Simulation summary

When FeNb₄Se₈ (P6₃/mmc) is calculated with r²SCAN, the atomic volume is 20.9 Å3/atom.

When Al₄N₂AsSb (Pmm2) is calculated with HSE, the atomic volume is 16.4 Å3/atom.

We ran r²SCAN on Si5CGe4 (I-4m2) (at 3 GPa) and found that its atomic volume is 18.2 Å3/atom.

When C₂H₆Br₅SeTa (Cmc2₁) ((100) biaxial strain, ε = -0.8%) is calculated with rVV10, the atomic volume is 19.4 Å3/atom.

When HfFeC (P6̄2m) is calculated with r²SCAN, the atomic volume is 11.2 Å3/atom.

When SrCaRu₂Si₄ (Pm) is calculated with r²SCAN, the atomic volume is 18.7 Å3/atom.

When K₂Al₂O(PO₄)₂ (P1̄) is calculated with r²SCAN, the atomic volume is 14.7 Å3/atom.

We ran r²SCAN on Cd2Zn3Te5 (I-4m2) and found that its atomic volume is 31.1 Å3/atom.